* Zr<sub>3</sub>O (space group P6<sub>3</sub>22): MACE-MPA-0 (machine-learned potential) cell volume V (Z = 2) 146.3 Å³, volume per atom 18.29 Å³
* Sr<sub>2</sub>CaRu<sub>3</sub>O<sub>9</sub> (space group P4/mmm): r2SCAN unit cell volume (Z = 1) 181.0 Å³
* LaV<sub>2</sub>Cu<sub>2</sub> (space group I4/mmm): r2SCAN unit cell volume 393.0 Å³, number of formula units Z 4
* tantalum phosphide (space group P-62m): PBEsol volume of the conventional unit cell 105.0 Å³, number of formula units Z 3, volume per atom 17.50 Å³
* Ti3FeIrGa3 (space group P-6): BEEF-vdW unit-cell volume (Z = 1) 122.7 Å³, volume per atom 15.34 Å³
* Hf<sub>3</sub>O<sub>4</sub>F<sub>4</sub> (space group Cmmm): HSE06 volume of the unit cell 299.2 Å³, number of formula units Z 2
* Eu<sub>2</sub>O<sub>2</sub>S (space group P-3m1): HSE06 conventional cell volume (Z = 1) 86.71 Å³
* ZnBeSe<sub>2</sub> (space group Pna2<sub>1</sub>): r2SCAN unit-cell volume (Z = 4) 316.5 Å³
* Sr<sub>2</sub>P<sub>2</sub>O<sub>5</sub> (space group Immm): PBEsol unit cell volume 348.8 Å³, number of atoms in the cell 18
* InGaSSe<sub>2</sub> (space group Cc): r2SCAN unit cell volume (20 atoms) 530.8 Å³
* ScCoSb (space group F-43m): r2SCAN volume of the conventional unit cell (Z = 4) 226.9 Å³, volume per atom 18.91 Å³
* Li3Mn2USe6 (space group C2/m): r2SCAN conventional cell volume 501.8 Å³, number of atoms in the cell 24
* Ag<sub>2</sub>HfS<sub>3</sub> (space group Cmce): r2SCAN unit-cell volume (Z = 8) 975.8 Å³
* Ba<sub>2</sub>CaTi<sub>3</sub>O<sub>9</sub> (space group P-3m1): PBEsol cell volume V (15 atoms) 182.0 Å³
* SrAuZn11 (space group C2/m): r2SCAN volume of the conventional unit cell (Z = 2) 423.0 Å³, volume per atom 16.27 Å³
* BaPd2P2 (space group P4/mmm): PET-OMat-S (machine-learned potential) conventional cell volume (5 atoms) 106.6 Å³, volume per atom 21.31 Å³
* Nb<sub>2</sub>InO<sub>6</sub> (space group C2/m): SevenNet-0 (machine-learned potential) conventional cell volume (Z = 2) 259.5 Å³
* LaRuIrP<sub>2</sub> (space group P4/nmm): r2SCAN volume of the unit cell 169.8 Å³, number of atoms in the cell 10, volume per atom 16.98 Å³
* Mg<sub>3</sub>Pd<sub>5</sub> (space group Pbam): r2SCAN unit cell volume (16 atoms) 245.8 Å³
* hcp strontium: r2SCAN volume of the unit cell 114.7 Å³, number of atoms in the cell 2, volume per atom 57.33 Å³
* LiVPd<sub>2</sub> (space group I4/mmm): r2SCAN cell volume V (8 atoms) 113.3 Å³
* MnAlBO5 (space group Pnnm): r2SCAN+U unit cell volume 308.2 Å³, number of formula units Z 4
* AlOCl (space group Pmmn): BLYP (remark: it relaxed far from the starting structure) volume of the conventional unit cell (Z = 2) 151.1 Å³
* CaAlSbO (space group P6<sub>3</sub>mc): SOGGA11 cell volume 182.0 Å³, number of formula units Z 2